DFT results

At the r²SCAN+rVV10 level, the (01-12) magnesium polonide surface in #166 shows a specific surface energy of 0.47 J m⁻². At the r²SCAN+rVV10 level, the (101) MgNiIr surface in #74 shows a specific surface energy of 2.04 J m⁻². According to r²SCAN, the (103) cadmium silicon phosphide chalcopyrite surface has a specific surface energy of 0.94 J m⁻². At the r²SCAN level, the (310) surface of Al2SeS2 in I41md shows a specific surface energy of 0.52 J m⁻². According to r²SCAN, the (11-20) surface of V3SeCl7 in P3m1 has a specific surface energy of 0.48 J m⁻². At the r²SCAN+rVV10 level, the (31-1) Tm3S4 surface in #12 shows a specific surface energy of 0.76 J m⁻². At the r²SCAN level, the (110) surface of MgCu2 in Fd-3m (ending in half a plane of Cu over MgCu) shows a specific surface energy of 1.43 J m⁻². At the r²SCAN+rVV10 level, the (312) CdZn4Te5 surface in #82 shows a specific surface energy of 0.42 J m⁻². According to r²SCAN, the (010) TiTa2O6 surface in #12 has a specific surface energy of 0.86 J m⁻². According to PBEsol, the (10-10) MAX-phase V2GaC surface (7.5 Å thick) has a specific surface energy of 3.23 J m⁻². At the r²SCAN+rVV10 level, the (110) chlorotrifluorosilane surface in #4 shows a specific surface energy of 0.10 J m⁻². According to r²SCAN+U, the (100) TbVO3 surface in #62 (2 O termination above Tb) has a specific surface energy of 1.54 J m⁻².